DFT results

WC-type MoC was studied in PBEsol+DMFT, where its Sommerfeld coefficient γ equals 1.026 mJ/(mol K²). As measured, MoC (phase not stated) has a Sommerfeld coefficient of 4.4 mJ/(mol K²) (nearly stoichiometric, composition closest to 1:1).
the rhombohedral Pd2Ni2Zn3(110) surface in R-3m (film thickness 10.5 Å) was studied in PBEsol+DMFT, where its Sommerfeld coefficient γ equals 10.766 mJ/(mol K²).
tetragonal Ti3NbPdPt in I4/mmm was studied in PBEsol+DMFT, where its Sommerfeld coefficient γ equals 22.074 mJ/(mol K²).
orthorhombic Co3NiCu2In2 in Fmmm was studied in PBEsol+DMFT, where its Sommerfeld coefficient γ equals 124.72 mJ/(mol K²).
Ru3AgCu2 in P3m1 was studied in PBEsol+DMFT, where its Sommerfeld coefficient γ equals 23.112 mJ/(mol K²).
Within PBEsol+DMFT, orthorhombic RuN2 in Pnnm (at 3 gigapascals) is found to have a Sommerfeld coefficient γ of 3.204 mJ/(mol K²).
hexagonal Fe3PbTe2 in P63/mmc (keeping the Fe3GeTe2 lattice) was studied in PBEsol+DMFT, where its Sommerfeld coefficient γ equals 122.46 mJ/(mol K²).
Within PBEsol+DMFT, tetragonal HfTiN in P4/nmm is found to have a Sommerfeld coefficient γ of 3.876 mJ/(mol K²).
Within PBEsol+DMFT, orthorhombic Ca2RuO4 in Cmce (at 8 gigapascals) is found to have a Sommerfeld coefficient γ of 46.718 mJ/(mol K²).
TiV2C2 in Immm was studied in PBEsol+DMFT, where its Sommerfeld coefficient γ equals 4.980 mJ/(mol K²).
Within PBEsol+DMFT, the orthorhombic V6W5Mo(001) surface in Immm (film thickness 6.4 Å) is found to have a Sommerfeld coefficient γ of 37.58 mJ/(mol K²).
the tetragonal RhNi4(001) surface in I4/mmm (film thickness 8.7 Å) was studied in PBEsol+DMFT, where its Sommerfeld coefficient γ equals 131.00 mJ/(mol K²).
Within PBEsol+DMFT, monoclinic RhCo6 in C2/m (+0.5% (001) biaxial strain) is found to have a Sommerfeld coefficient γ of 100.24 mJ/(mol K²).
the tetragonal ZrCoSi(100) surface in P4/nmm (film thickness 9.3 Å) was studied in PBEsol+DMFT, where its Sommerfeld coefficient γ equals 5.820 mJ/(mol K²).
Within PBEsol+DMFT, trigonal CoAg2AuIn2 in P3m1 (keeping the CoAg2CuIn2 lattice) is found to have a Sommerfeld coefficient γ of 51.750 mJ/(mol K²).
hexagonal Mo2ZnC in P-6m2 was studied in PBEsol+DMFT, where its Sommerfeld coefficient γ equals 4.188 mJ/(mol K²).
orthorhombic MnFe3Co in Imm2 was studied in PBEsol+DMFT, where its Sommerfeld coefficient γ equals 38.130 mJ/(mol K²).
marcasite-type CuSe2 was studied in PBEsol+DMFT, where its Sommerfeld coefficient γ equals 3.267 mJ/(mol K²).
Within PBEsol+DMFT, RuPtO4 in P21/c is found to have a Sommerfeld coefficient γ of 21.126 mJ/(mol K²).
Cu2V2Se3S3 in Pm (-1.5% uniaxial strain along [001]) was studied in PBEsol+DMFT, where its Sommerfeld coefficient γ equals 17.81 mJ/(mol K²).
Within PBEsol+DMFT, Cr3S4 in R-3 (at 8 GPa) is found to have a Sommerfeld coefficient γ of 12.922 mJ/(mol K²).
cubic ZrV3C4 in Pm-3m was studied in PBEsol+DMFT, where its Sommerfeld coefficient γ equals 11.960 mJ/(mol K²).
rhombohedral NbCoNi3Ag in R3m was studied in PBEsol+DMFT, where its Sommerfeld coefficient γ equals 16.800 mJ/(mol K²).
Within PBEsol+DMFT, L12 PtNi3 in Pm-3m is found to have a Sommerfeld coefficient γ of 38.864 mJ/(mol K²).